Simulation summary

When rhombohedral ordered SrTe$_{0.5}$Se$_{0.5}$ (R$\bar{3}$m) is calculated with r²SCAN+rVV10, the mean Sr on-site force constant is 70 N/m, the mean Te on-site force constant is 75 N/m and the mean Se on-site force constant is 66 N/m.